Simulation summary

Compound  Space group  Case  Functional  Result
BaCuSe2  P4/nmm  -  r2SCAN+rVV10  unscreened plasma energy of free electrons 3.48 eV; least unscreened plasma energy over polarisations 1.22 eV; sunlight absorbed by an opaque piece 66 %; daylight through a 10 nm film 85 %; mean interband ε2 from 800 to 2500 nm 4.0
Pnnm RuSb2(101) on I4/mmm CaO2(001)  -  -  r2SCAN+rVV10  work of separation 1.73 J/m²; shortest distance across 1.91 Å; interface dipole 0.09 eV
BaLa3Ru  C2/m  -  r²SCAN  states at the Fermi level per eV per atom of its element (Ba 5d) 1.27; states at the Fermi level per eV per atom of its element (La 5d) 1.15; states at the Fermi level per eV per atom of its element (La 4f) 0.10; states at the Fermi level per eV per atom of its element (Ru 4d) 0.30
La3FeC3  Cmcm  -  r²SCAN  resistivity times mean free path along worst axis 74.8 ×10⁻¹⁶ Ω m²
TbAlSi2  P-3m1  (0001) surface  r²SCAN  surface energy 0.80 J/m²
Y2MnSi2  C2/m  -  r²SCAN  volume 20.2 Å³ per atom
MgTi2VO6  R3  -  r2SCAN+U and HSE06  largest shear thickness coupling k2 23.5 %; largest clamped film e31f 2.17 C/m²; largest harvesting figure 17.8 GPa
SiAs2Se7  P1  -  r2SCAN+rVV10  energy of formation -0.15 eV per atom